Computed values

ErSb2O4Cl (P4/mmm, No. 123); r2SCAN meta-GGA; unit cell volume: 123.4 Å³; number of formula units Z: 1
CaPdH (P213); DFT (PBEsol); unit cell volume (Z = 4): 177.4 Å³; volume per atom: 14.78 Å³
CdBeSe2 (C2, No. 5); TM; unit cell volume (8 atoms): 176.5 Å³
ZnMgO2 (P4/nmm, No. 129); rMS-RPBEl; volume of the unit cell: 79.52 Å³; number of formula units Z: 2
perovskite AlTi3C; DFT (PBE); cell volume V (5 atoms): 73.00 Å³
AlB2-type TaB2; MACE-MPA-0 (a learned potential that was trained on PBE), at its own relaxed structure and not DFT's; unit cell volume: 27.66 Å³; number of atoms in the cell: 3
CoIrYSi2 (I-4m2, No. 119); DFT (PBE); unit cell volume: 157.2 Å³; number of atoms in the cell: 10
Al3Ir2RuSc3 (P-62m, No. 189); vdW-DF3-opt1; unit-cell volume: 148.0 Å³; number of atoms in the cell: 9
Pb2YOF5 (Imm2); DFT (PBEsol); cell volume V: 290.5 Å³; number of atoms in the cell: 18
Nb2Si3C3Sn2 (P3m1); rVV10; unit-cell volume: 158.2 Å³; number of atoms in the cell: 10; volume per atom: 15.82 Å³
Au4Ag3In2 (C2/m); r²SCAN+SOC; cell volume V: 326.0 Å³; number of formula units Z: 2
elpasolite InNaK2F6; r²SCAN+rVV10; cell volume: 610.8 Å³; number of formula units Z: 4
NpRbI2Br6 (P-1, No. 2); r²SCAN+rVV10; unit cell volume: 373.1 Å³; number of atoms in the cell: 10
InPtTi (P6_3/mmc, No. 194); MACE-MPA-0 (machine-learned potential); unit-cell volume: 104.6 Å³; number of atoms in the cell: 6; volume per atom: 17.44 Å³
Cd2CsCl5 (P-3m1, No. 164); HSEsol; volume of the conventional unit cell: 909.4 Å³; number of formula units Z: 4; volume per atom: 28.42 Å³
Al4Hg4Mg2CaSr (C2/m, No. 12); PET-MAD-S 1.6 (machine-learned potential); unit cell volume: 536.4 Å³; number of formula units Z: 2; volume per atom: 22.35 Å³
Ir2HfSc2 (P-3m1, No. 164); SCAN; volume of the conventional unit cell: 96.41 Å³; number of formula units Z: 1; volume per atom: 19.28 Å³
La2Pt2Zn (C2/m); HSEsol; unit cell volume: 221.6 Å³; number of atoms in the cell: 10; volume per atom: 22.16 Å³
ZnY2BaO5 (Pnma, No. 62); r2SCAN meta-GGA; unit cell volume (Z = 4): 497.9 Å³; volume per atom: 13.83 Å³
GdPdBi (F-43m); RPBE; cell volume (Z = 4): 321.1 Å³
Sc5Sb4S (I4/mmm, No. 139); r²SCAN+rVV10; unit cell volume (20 atoms): 474.2 Å³; volume per atom: 23.71 Å³
Al2Os6C (P4/mmm, No. 123); DFT (PBEsol); unit-cell volume: 120.9 Å³; number of formula units Z: 1
Nb4AsP3 (Cm); HSE03; volume of the unit cell: 257.2 Å³; number of formula units Z: 2
ZnMnO2 (Pmc2_1, No. 26); PET-OMat-S (machine-learned potential); volume of the unit cell (Z = 2): 106.2 Å³